| Compound | Symmetry | Functional | Remark | Result |
|---|---|---|---|---|
| orthorhombic Fe2Co2Ni3 | No. 65 | SevenNet-0 (machine-learned potential) | - | unit cell volume (14 atoms) 154.2 Å³ |
| rhombohedral niobium monocarbide (NbC) | No. 160 | optB88-vdW | - | unit cell volume (hexagonal axes, Z = 6) 158.8 Å³ |
| rhombohedral LaNi2Si | No. 166 | r2SCAN | - | unit cell volume (hexagonal axes, 12 atoms) 208.3 Å³; volume per atom 17.36 Å³ |
| tetragonal TaNb2Pb | No. 129 | r²SCAN+rVV10 | - | unit cell volume 166.1 Å³; number of formula units Z 2; volume per atom 20.76 Å³ |
| In4GaP2Sb3 | R3m | HSE06 | - | unit cell volume (hexagonal axes) 898.4 Å³; number of formula units Z 3 |
| monoclinic PtSi2P2 | No. 4 | r²SCAN+rVV10 | - | unit cell volume (Z = 2) 166.5 Å³ |
| cubic titanium orthosilicate (TiSiO4) | No. 216 | PBE+rVV10L | - | unit cell volume 500.9 Å³; number of atoms in the cell 24 |
| IrPt8 | I4/mmm | PBEsol | - | unit cell volume 268.7 Å³; number of atoms in the cell 18 |
| tetragonal Mg5Cd2O7 | No. 139 | PBE | - | unit cell volume 309.4 Å³; number of atoms in the cell 28 |
| dhcp Al | P63/mmc | r2SCAN | - | unit cell volume 63.67 Å³; number of atoms in the cell 4; volume per atom 15.92 Å³ |
| triclinic Ag8BiGa7Se8S8 | No. 1 | r²SCANh | - | unit cell volume 759.7 Å³; number of atoms in the cell 32; volume per atom 23.74 Å³ |
| hexagonal RbCuSc2O4 | No. 187 | HSE06 | - | unit cell volume (Z = 1) 109.5 Å³ |
| Sn3Zn3Se5Te | P3m1 | PBEsol | - | unit cell volume 350.8 Å³; number of formula units Z 1; volume per atom 29.23 Å³ |
| hexagonal Ni3Ge | No. 194 | r2SCAN | - | unit cell volume 88.24 Å³; number of formula units Z 2 |
| CeO2 | I41/amd | LDA | - | unit cell volume 208.2 Å³; number of formula units Z 4 |
| tetragonal HfTiIn2 | No. 123 | r2SCAN | - | unit cell volume 81.16 Å³; number of formula units Z 1 |
| tetragonal Al2GeSe | No. 122 | r2SCAN | - | unit cell volume 378.3 Å³; number of formula units Z 4; volume per atom 23.64 Å³ |
| CsCuPdF5 | Imma | r2SCAN | - | unit cell volume (Z = 4) 530.2 Å³; volume per atom 16.57 Å³ |
| monoclinic VBO4 | No. 13 | r2SCAN | - | unit cell volume 425.9 Å³; number of formula units Z 6; volume per atom 11.83 Å³ |
| Ti4TaCo3 | P4/mmm | PBEsol | - | unit cell volume 109.7 Å³; number of atoms in the cell 8; volume per atom 13.72 Å³ |
| hexagonal K3VCl5 | No. 193 | r²SCAN+rVV10 | - | unit cell volume 447.8 Å³; number of atoms in the cell 18; volume per atom 24.88 Å³ |
| cubic MgTaRuIr | No. 216 | TPSS | - | unit cell volume 243.9 Å³; number of atoms in the cell 16 |
| Ge5SSeTe3 | R3m | PBEsol | doubtful: two programs disagree under PBEsol | unit cell volume (hexagonal axes) 928.5 Å³; number of atoms in the cell 30 |
| MgZn2O3 | Immm | rigid-ion Morse (force field) | doubtful: it relaxed to a cell whose proportions differ from the given one's by over 8% | unit cell volume (Z = 2) 122.8 Å³; volume per atom 10.24 Å³ |
| monoclinic AlGaTeSSe | No. 7 | r2SCAN | - | unit cell volume 576.9 Å³; number of atoms in the cell 20 |
| monoclinic Ti2Nb4Ni9 | No. 8 | PBEsol | - | unit cell volume (30 atoms) 387.3 Å³; volume per atom 12.91 Å³ |
| La3O3S | R-3 | r2SCAN | - | unit cell volume (hexagonal axes, Z = 6) 886.2 Å³ |
| tetragonal LaCoP | No. 109 | r²SCAN+rVV10 | doubtful: a missing or small moment may come from starting with too little spin, or none | unit cell volume 223.5 Å³; number of formula units Z 4 |
| anosovite-type tantalum(V) nitride | - | r²SCAN+rVV10 | - | unit cell volume 407.0 Å³; number of atoms in the cell 32 |
| orthorhombic MnVF4 | No. 65 | r²SCAN+U | - | unit cell volume (12 atoms) 154.4 Å³; volume per atom 12.87 Å³ |
| orthorhombic YCoIr4 | No. 65 | PBEsol | - | unit cell volume 192.7 Å³; number of atoms in the cell 12 |
| trigonal IrOTe | No. 156 | PBE+rVV10L | - | unit cell volume 51.01 Å³; number of formula units Z 1 |